Crystal; Space group; Theory; Remark; Total spin moment [μB/formula unit]
Sc4Sb2N3; P-3m1; r2SCAN; -; 0.00
Al2 Ba1 Se3 Te1; #39; HSEsol; -; 0.00
Dy2 K1 Ni1 O5; #71; r2SCAN+U; 4f moments left out; 1.00
Li4MoO5; I4; r2SCANh; -; 0.00
Cd1 K1 Mg1 S3 Se1 Y1; #160; r2SCAN+rVV10; -; 0.00
Cr2 F12 Ni3; #148; PBE; -; 0.00
Co1 Mo1 N3 Sr1; #33; r2SCAN; -; 2.00
Ni2 O7 Sb3; #36; PBE+U; -; 0.00
Ge1 La18 Mn8 Sb36; #5; r2SCAN; -; 0.00
NaNiO2; P21/c; AM05; other calculations of this phase find no net moment; 1.00
NbMoRuCo; F-43m; AM05; another spin order may be lower; 0.65
Co2 Cu8 Pt1; #12; PBEsol+SOC; another spin order may be lower; 3.17
Au2 Ce1 Ga2; #139; r2SCAN; another spin order may be lower; 0.94
C2 Ca1 N2 O2; #12; rev-vdW-DF2; -; 0.00
P8 Si7; #12; HSE06; -; 0.00
Co4 Hf1 Zr1; #164; PBEsol; another spin order may be lower; 1.85